Computed values

Within r2SCAN+U, CsFeCrO4 in Pna21 is found to have a volume of the conventional unit cell of 512.7 Å³ and a number of formula units Z of 4.
Within r2SCAN, Gd4ZrO4Se4 in C2/m is found to have a volume of the unit cell of 530.7 Å³ and a number of formula units Z of 2.
Within PBEsol, rock-salt NbC in Fm-3m is found to have a volume of the conventional unit cell of 87.80 Å³ and a number of formula units Z of 4.
Within PBEsol, L10 AgPd in P4/mmm is found to have a cell volume of 31.01 Å³ and a number of formula units Z of 1.
Within HSE06, SrCu2SiTe4 in I-42m is found to have a volume of the unit cell of 471.5 Å³ and a number of atoms in the cell of 16.
CuAu-ordered Al0.5Ga0.5N in P-4m2 was studied in PBEsol, where its cell volume V equals 43.66 Å³ and its number of atoms in the cell equals 4.
Within PBE, CeCo2Be2 in I4/mmm is found to have a conventional cell volume of 132.9 Å³, a number of atoms in the cell of 10 and a volume per atom of 13.29 Å³.
Within HSE06, ZnInAlS4 in I-4 is found to have a unit-cell volume of 321.7 Å³ and a number of atoms in the cell of 14.
Ti5ZnGe2 in I4/mmm was studied in SevenNet-0 (machine-learned potential), where its unit-cell volume (16 atoms) equals 253.1 Å³.
Ti2W5 in R-3m was studied in OFR2, where its unit cell volume (hexagonal axes, Z = 3) equals 329.0 Å³.
Within PET-MAD-S 1.6 (machine-learned potential), Sn3ZnSeTe3 in R3m is found to have a conventional cell volume (hexagonal axes, 24 atoms) of 932.8 Å³ and a volume per atom of 38.87 Å³.
AlPO4 in R-3 was studied in r2SCAN+rVV10, where its unit cell volume (hexagonal axes, 36 atoms) equals 522.7 Å³.
Within HSE06, Ag2HgSnS4 in I-42m is found to have a unit cell volume of 398.6 Å³, a number of atoms in the cell of 16 and a volume per atom of 24.91 Å³.
Within r2SCAN, SrNiZn in C2/m is found to have a unit cell volume of 258.0 Å³ and a number of atoms in the cell of 12.
Ru3Mo3N4 in P4mm was studied in PET-OMat-S (machine-learned potential), where its cell volume V (Z = 1) equals 110.7 Å³.
Within PBEsol, YAl2GaN4 in I4/mmm is found to have a conventional cell volume of 168.1 Å³, a number of atoms in the cell of 16 and a volume per atom of 10.51 Å³.
Within PET-OMat-S (machine-learned potential), Sc2InO in R-3m is found to have a volume of the unit cell (hexagonal axes, Z = 3) of 204.8 Å³.
Within MS-B86bl, TiMoAlN in P-6m2 is found to have a cell volume V of 105.3 Å³ and a number of formula units Z of 2.
Within PBEsol, Sr2NbTiO6 in P4/mmm is found to have a unit cell volume (Z = 1) of 124.3 Å³ and a volume per atom of 12.43 Å³.
Within LDA, BiSc3O6 in R-3 is found to have a volume of the unit cell (hexagonal axes) of 393.9 Å³, a number of formula units Z of 3 and a volume per atom of 13.13 Å³.
Within r2SCAN+SOC, RhBiS in P213 is found to have a volume of the unit cell (12 atoms) of 236.5 Å³.
NaAgAlF6 in C2 was studied in PBEsol, where its unit-cell volume equals 242.4 Å³ and its number of atoms in the cell equals 18.
Within PBEsol, Mg3Sc2SiO8 in Cm is found to have a unit cell volume of 305.2 Å³ and a number of atoms in the cell of 28.
scheelite-type SrMoO4 in I41/a was studied in PET-OMat-S (machine-learned potential), where its cell volume V equals 363.6 Å³ and its number of formula units Z equals 4.
Within r2SCAN, CdBeS2 in I-42d is found to have a unit cell volume (16 atoms) of 304.6 Å³.
Within OFR2, ScNi4Zn in F-43m is found to have a unit cell volume (Z = 4) of 296.3 Å³.
La6RhSe3S2 in C2/m was studied in r2SCAN+rVV10, where its unit-cell volume equals 648.2 Å³, its number of formula units Z equals 2 and its volume per atom equals 27.01 Å³.
Within r2SCAN, MgSeO3 in Pnma is found to have a volume of the conventional unit cell of 227.6 Å³ and a number of atoms in the cell of 20.
Within PET-OMAD-S (machine-learned potential), TiNb in R-3m is found to have a volume of the unit cell (hexagonal axes) of 104.1 Å³, a number of atoms in the cell of 6 and a volume per atom of 17.36 Å³.
Within PET-MAD-S 1.6+D3(BJ) (machine-learned potential), In10P8SbAs in Pm is found to have a volume of the conventional unit cell of 528.3 Å³ and a number of formula units Z of 1.
Within MACE-MPA-0 (machine-learned potential), CdSn in Pm-3m is found to have a unit cell volume of 52.18 Å³, a number of formula units Z of 1 and a volume per atom of 26.09 Å³.
Within r2SCAN, Si2GeO6 in Cm is found to have a unit cell volume of 156.2 Å³ and a number of atoms in the cell of 18.